Simulation summary

formula	space group	method	result
tausonite (strontium titanium oxide)	-	PBEsol	volume of the unit cell 59.13 Å³; number of atoms in the cell 5; volume per atom 11.83 Å³
N2ZnZr	Pmc21	r2SCAN	unit cell volume (Z = 2) 108.2 Å³; volume per atom 13.52 Å³
AsCoZr	P4/nmm	PBE	unit-cell volume 108.2 Å³; number of formula units Z 2
SSi2Te3	C2	PBE	cell volume V 388.2 Å³; number of formula units Z 2
Al4P2S3	Cmc21	HSE06	conventional cell volume (Z = 4) 781.9 Å³
double perovskite Ba2NbO6Sc	Fm-3m	LDA	unit cell volume (Z = 4) 540.6 Å³
Pd2AuInSn	P3m1	r2SCAN-L	conventional cell volume 99.25 Å³; number of atoms in the cell 5
SrIn2O4 (strontium indate)	Pnma	r2SCAN+rVV10	volume of the unit cell 368.8 Å³; number of atoms in the cell 28; volume per atom 13.17 Å³
Ba4Au2WO6	P-3m1	r2SCAN	cell volume 311.9 Å³; number of atoms in the cell 13
antiperovskite AgMn3N	-	r2SCAN	conventional cell volume 65.15 Å³; number of formula units Z 1
AlC2Nb3	P63/mmc	r2SCAN	conventional cell volume 161.3 Å³; number of atoms in the cell 12
Cu3In	P63/mmc	r2SCAN+rVV10	unit cell volume (8 atoms) 109.1 Å³; volume per atom 13.64 Å³
B10La2O19Y	C2	r2SCAN	unit-cell volume (64 atoms) 666.9 Å³
HgSe3TeZn3	P3m1	HISS	volume of the unit cell 204.1 Å³; number of formula units Z 1
GeO7Zr3	C2/c	r2SCANh	unit cell volume (88 atoms) 1111 Å³; volume per atom 12.63 Å³
FeMn2Ta3	P4/mmm	PBEsol	unit cell volume (Z = 1) 83.02 Å³
CaP3Pd4	Pnma	r2SCAN	cell volume (32 atoms) 550.7 Å³
AuNi4	R-3m	r2SCAN	volume of the conventional unit cell (hexagonal axes, 15 atoms) 184.0 Å³
MoPdZr2	P4/mmm	vdW-DF3-opt1	volume of the conventional unit cell 72.45 Å³; number of formula units Z 1; volume per atom 18.11 Å³
AlNSi2Zr5	C2/c	r2SCAN	cell volume (Z = 4) 627.8 Å³; volume per atom 17.44 Å³
Mg2PbGe3Sn2Se8	C2/m	PBEsol	conventional cell volume (Z = 2) 747.8 Å³
F2IN3Ti3	Pmmm	optB86b-vdW	volume of the conventional unit cell 133.4 Å³; number of atoms in the cell 9
CdCu2S8Sn3	R-3m	r2SCAN	conventional cell volume (hexagonal axes, 42 atoms) 919.8 Å³
V6Zn2C	I4/mmm	HSE06	cell volume (18 atoms) 225.2 Å³